* A-site-ordered perovskite Ru4Cu3NdO12: r2SCAN+U ΔE_hull 22 meV/atom, DOS(EF) 0.28 per eV per atom, band value of the electronic specific heat coefficient 13.2 mJ/(mol K²), density ρ 7.38 g cm⁻³, net moment of the non-4f electrons 8 μB per formula unit
* cubic Ti2PdS4 (Fd-3m): r2SCAN ΔE_hull 28 meV/atom, cohesive energy of the solid 4.90 eV atom⁻¹, DOS(EF) 0.22 per eV per atom, band value of the electronic specific heat coefficient 3.64 mJ/(mol K²), density ρ 4.25 g cm⁻³
* tetragonal Au4Pd5Fe (P4/mmm): r2SCAN ΔE_hull 11 meV/atom, cohesive energy of the solid 4.01 eV atom⁻¹, DOS(EF) 0.50 per eV per atom, band value of the electronic specific heat coefficient 11.7 mJ/(mol K²), density ρ 14.51 g cm⁻³, formation energy per atom including spin-orbit coupling -0.128 eV atom⁻¹
* orthorhombic Zn3Mg5Sr (Cmcm): r2SCAN ΔE_hull 64 meV/atom, cohesive energy of the solid 1.72 eV atom⁻¹, DOS(EF) 0.38 per eV per atom, band value of the electronic specific heat coefficient 8.10 mJ/(mol K²), density ρ 3.20 g cm⁻³
* TaPdTe5 (Cmcm): r2SCAN+rVV10 ΔE_hull 0.0 meV/atom, cohesive energy of the solid 3.98 eV atom⁻¹, DOS(EF) 0.24 per eV per atom, band value of the electronic specific heat coefficient 3.99 mJ/(mol K²), density ρ 7.81 g cm⁻³, formation energy per atom including spin-orbit coupling -0.359 eV atom⁻¹
* CeRh3B2 (P6/mmm): r2SCAN ΔE_hull 0.0 meV/atom, cohesive energy of the solid 6.21 eV atom⁻¹, DOS(EF) 0.50 per eV per atom, band value of the electronic specific heat coefficient 7.08 mJ/(mol K²), density ρ 9.78 g cm⁻³; vs experiment: Sommerfeld coefficient 16.02 mJ/(mol K²)
* tetragonal HgPd3Hf2 (P4mm): r2SCAN ΔE_hull 0.0 meV/atom, cohesive energy of the solid 4.94 eV atom⁻¹, DOS(EF) 0.37 per eV per atom, band value of the electronic specific heat coefficient 5.22 mJ/(mol K²), density ρ 13.75 g cm⁻³, formation energy per atom including spin-orbit coupling -0.714 eV atom⁻¹
* monoclinic Ba6Se3SCl2 (C2/m): r2SCAN+rVV10 ΔE_hull 9 meV/atom, cohesive energy of the solid 4.63 eV atom⁻¹, DOS(EF) 0.33 per eV per atom, band value of the electronic specific heat coefficient 9.2 mJ/(mol K²), density ρ 4.78 g cm⁻³
* HfMnRh2 (Fm-3m): r2SCAN ΔE_hull 0.0 meV/atom, cohesive energy of the solid 5.95 eV atom⁻¹, DOS(EF) 0.26 per eV per atom, band value of the electronic specific heat coefficient 2.44 mJ/(mol K²), density ρ 11.66 g cm⁻³, formation energy per atom including spin-orbit coupling -0.831 eV atom⁻¹
* tetragonal Ti2PuBaO6 (P4/mmm): r2SCAN+U ΔE_hull 18 meV/atom, DOS(EF) 0.34 per eV per atom, band value of the electronic specific heat coefficient 7.9 mJ/(mol K²), density ρ 7.68 g cm⁻³, DOS at the Fermi level (SOC included) 0.25 per eV per atom
* hexagonal V2GeN (P6_3/mmc): r2SCAN ΔE_hull 48 meV/atom, cohesive energy of the solid 5.31 eV atom⁻¹, DOS(EF) 0.42 per eV per atom, band value of the electronic specific heat coefficient 3.96 mJ/(mol K²), density ρ 6.58 g cm⁻³
* MnSc7Cl12 (R-3): r2SCAN ΔE_hull 30 meV/atom, cohesive energy of the solid 4.34 eV atom⁻¹, DOS(EF) 0.34 per eV per atom, band value of the electronic specific heat coefficient 16.2 mJ/(mol K²), density ρ 2.81 g cm⁻³